DFT results

Calculations on a Fe dopant on a La site (Fe_La) in melt-quenched amorphous lanthanum-oxygen (40 at.% La and 60 at.% O) (site-averaged) with HSE06 (remark: this method failed its lab check; a learned potential made the glass) yield an effective electron–electron correlation energy U (charge state 0) of 1.98 eV and an effective electron–electron correlation energy U (charge state -1) of 1.20 eV.